CGeSi6 (R3m)
functional: PBEsol
cell volume (hexagonal axes): 420.6 Å³
number of atoms in the cell: 24

ReIr8 (I4/mmm)
functional: PBEsol
cell volume V (18 atoms): 253.4 Å³
volume per atom: 14.08 Å³